First-principles data

* Ti$_4$SnC$_2$Sb [No. 187]: r2SCAN meta-GGA wavelength of the dip in reflectivity 410 nm, R at the reflectance dip 40 %
* InSbSe [No. 6]: r²SCAN+rVV10 and r²SCAN vibrational frequency with the highest IR intensity 171 cm^-1, highest infrared intensity among the vibrational modes 119 km/mol, total infrared intensity 330 km/mol, wavenumber of the highest-lying longitudinal polar phonon 221 cm^-1
* 8H-BaMnO$_3$ [No. 194]: r²SCAN+U enthalpy of formation -2.54 eV atom⁻¹
* (100)-oriented TiNb$_2$O$_6$ surface [No. 136]: r2SCAN meta-GGA (remark: on (100), N next to Ti, H to O) dissociative adsorption barrier of gas-phase NH$_3$ (r2SCAN) 0.28 eV, dissociation barrier of adsorbed NH$_3$ (r2SCAN) 1.60 eV, r²SCAN transition state energy for dissociative chemisorption of NH$_3$ 0.28 eV
* CaLa$_2$SbN [No. 123]: GGA-PBEsol density of states within about 0.2 eV of the Fermi energy 0.639 states/eV per atom, VRH shear modulus G 43.33 GPa, Young's modulus E in the Hill approximation 108.9 GPa, C$_{11}$ 154.2 GPa, C$_{12}$ 37.83 GPa, C$_{13}$ 41.30 GPa
* Sn3Se4 [C2/m]: r²SCAN+rVV10 average QTAIM atomic volume of Sn 21.0 Å^3, average QTAIM atomic volume of Se 32.3 Å^3
* GeTe [No. 186]: Boltzmann transport at a constant relaxation time (r²SCAN's bands fitted to HSE06's, with spin-orbit coupling) power factor S²σ at optimal electron doping at 300 K for a relaxation time of 10 fs 11.6 μW/(cm K²), best-axis power factor S²σ at optimal electron doping at 300 K for a relaxation time of 10 fs 13.9 μW/(cm K²), thermopower of the undoped material at 300 K -75 μV/K, electron conductivity effective mass m*$_c$ (n = 10²⁰ cm⁻³, T = 300 K) 0.25 m_e, Seebeck coefficient at 300 K and an electron concentration of 10²⁰ cm⁻³ in the constant relaxation time approximation -96 μV/K, hole m*$_{cond}$ at p = 10²⁰ cm⁻³ and 300 K 0.29 m_e
* La$_4$GeSbTe$_2$ [No. 10]: GGA-PBEsol volume 32.3 Å³/atom